Calculated properties

formula  space group  system  method  remark  result
La₂ZnCoO₆  R-3, #148  -  r2SCAN+U  -  ratio of bulk to shear moduli (K/G) 2.88; v_l 5.95 km/s; shear sound velocity 2.90 km/s; Debye-averaged speed of sound 3.26 km/s; θ_D 428 K; minimum phonon thermal conductivity 1.3 W m⁻¹ K⁻¹
Cs₃RbZn₂Ge₂  Pm, #6  -  r2SCAN shifted to the HSE06 gap  -  calculated absorption onset energy minus bandgap 0.13 eV; photon energy at which the direct absorption coefficient reaches 10 μm⁻¹ 1.54 eV; direct absorption coefficient at 589 nm 34 per μm; ideal PCE at 0.5 μm absorber thickness (direct transitions only) 24.8 %
Mg₃HgO₄  Cmmm, #65  Ni atom occupying a Mg lattice site (Ni_{Mg})  DFT-HSE06  -  E(2+/+) - E_VBM 0.29 eV; E_CBM - E(2+/+) 1.86 eV; E(+/0) - E_VBM 0.68 eV; donor ionization energy (+/0) 1.47 eV
pyrite-type zinc diselenide  Pa-3, #205  positive charge carriers (holes)  r2SCAN + SOC  The undoped crystal's own electrons and holes change the coefficient by 10 μV/K or more up to 10¹⁸ per cm³ at 900 K, and the second set's often at heavier doping and lower temperature too. Those values hang on the gap, and on giving electrons and holes the same relaxation time. r2SCAN usually makes a gap too narrow. HSE06 gives these bands a gap of 1.64 eV  absolute Seebeck coefficient S(T = 900 K) at doping level N = 1e+18 cm⁻³ 624 uV/K; absolute Seebeck coefficient S(T = 900 K) at doping level N = 1e+19 cm⁻³ 482 uV/K; absolute Seebeck coefficient S(T = 900 K) at doping level N = 1e+20 cm⁻³ 287 uV/K; absolute Seebeck coefficient S(T = 900 K) at doping level N = 1e+21 cm⁻³ 111 uV/K
Y₂TeO₆  P321, #150  -  DFT-r2SCAN  -  calculated smallest direct gap 4.19 eV; calculated band gap including spin-orbit coupling 4.07 eV
HgSc₂Se₂Te₂  C2, #5  using the HgGa₂Se₂Te₂ cell parameters  DFT-HSE06  -  calculated electronic band gap 1.7 eV
I4/mcm pentavanadium trisilicide (110) on top of Fm-3m copper (111), fit 3  -  -  r2SCAN+rVV10  -  ideal work of separation (W_sep) 3.50 J m-2; minimum distance across the interface d_min 2.28 Å; contact potential across the interface -0.653 eV
IrPCl₂  P3m1, #156  -  r2SCAN+rVV10  -  mean atomic volume 20 A^3/atom
L10 MgIn  -  (100) surface, terminated by Mg over In  DFT-r2SCAN  -  work function Φ 3.6 eV
TlHP₂O₇  P2₁/c, #14  -  DFT-r2SCAN  -  44 component of the elastic stiffness tensor in Voigt notation 24.8 GPa; 55 component of the elastic stiffness tensor in Voigt notation 37.9 GPa; 66 component of the elastic stiffness tensor in Voigt notation 24.2 GPa; 15 component of the elastic stiffness tensor in Voigt notation 12.1 GPa; 25 component of the elastic stiffness tensor in Voigt notation -5.0 GPa; 35 component of the elastic stiffness tensor in Voigt notation 2.3 GPa
SrCaHgSn  P4/nmm, #129  (112) surface  DFT-r2SCAN  -  E_surf 0.6 J m-2
perovskite neodymium manganite  -  -  r2SCAN+U  -  occupation n_5d per Nd atom 1.2; occupied Nd 5d band center relative to the valence band maximum -4.22 eV; occupation n_3d per Mn atom 4.9; occupied Mn 3d band center relative to the valence band maximum -4.24 eV; occupation n_2p per O atom 5.0; occupied O 2p band center relative to the valence band maximum -3.73 eV
Hf₃TiC₂S₂  P3m1, #156  N atom occupying a C lattice site (N_{C}) (next to 3 Hf and 3 Ti), on 1 of 8 sublattice sites  HSE12  -  electronic DOS in a window of about ±0.4 eV centered on the Fermi energy 0.195 states/eV per atom
Mn₄Ir₇Ge₆  Im-3m, #229  -  DFT-r2SCAN  -  Drude plasma frequency 2.61 eV; root mean square (RMS) electron velocity on the Fermi surface 3.57 ×10⁵ m/s; resistivity–mean free path product (ρλ) 27.6 ×10⁻¹⁶ Ω m²; spin polarization P of the electric current 68 %
HfRuI₆  P-31m, #162  -  DFT (LDA)  -  mean atomic volume 33 A^3/atom
Sr₈In₂P  C2/m, #12  -  DFT-r2SCAN  -  μ_0M 0.028 T; spin polarization of the density of states at the Fermi level -27 %
Ag₁₄ZnSn  Amm2, #38  -  DFT-r2SCAN  -  occupation n_5p per Sn atom 3.3; mean energy of the filled tin 5p states measured from the Fermi level -3.63 eV
calcium hafnate–BiAl₀.₅Y₀.₅O₃ heterointerface, (001) orientation, at the in-plane lattice constant of CaHfO₃  -  -  a dielectric-dependent hybrid + SOC  -  VBO (CaHfO₃ − BiAl₀.₅Y₀.₅O₃) -0.982 eV; calculated band gap E_g of CaHfO₃ 6.698 eV; calculated band gap E_g of BiAl₀.₅Y₀.₅O₃ 3.587 eV
C₂H₁₈F₆N₈O₂Si  P-1, #2  -  r2SCAN+rVV10  -  linear pressure coefficient of E_g 96.0 meV/GPa; calculated volume deformation potential of the band gap a_V -1.97 eV; calculated dE_g^dir/d ln V -2.57 eV; bulk modulus 20.5 GPa
potassium magnesium chloride (KMgCl₃)  P4/mbm, #127  -  DFT-r2SCAN  -  electron DOS effective mass 0.42 m_e; effective density of states in the conduction band at room temperature 6.8e+18 cm⁻³; energy distance from the lowest conduction band to the next 1.08 eV; effective mass of holes 1.8 m_e; density of states effective mass of holes 4.1 m_e; valence band effective density of states N_v at room temperature 2.1e+20 cm⁻³
Y₈Au₃Te₄Se  R-3m, #166  -  r2SCAN+rVV10  -  D(E_F) with spin-orbit interaction 0.64 per eV per atom
Y₃Pd  Pnma, #62  -  DFT-r2SCAN  -  occupation n_4d per Y atom 2.0; mean energy of the filled yttrium 4d states measured from the Fermi level -1.32 eV; occupation n_4d per Pd atom 9.2; mean energy of the filled palladium 4d states measured from the Fermi level -3.69 eV
Cs₄Mg₃H₁₀  Cmce, #64  Fe atom occupying a Mg lattice site (Fe_{Mg}), Wyckoff site 4a, x = 0, y = 0, z = 0  r2SCAN with HSE06 band edges  further charges may be stable  E(+/0) - E_VBM 2.24 eV; donor ionization energy (+/0) 2.03 eV
MgRuPdSn  F-43m, #216  -  DFT-r2SCAN  -  C_abs/V of a small sphere in water (400–700 nm) 20 μm²/μm³; C_abs/V of a small sphere in water (700–1350 nm) 7.2 μm²/μm³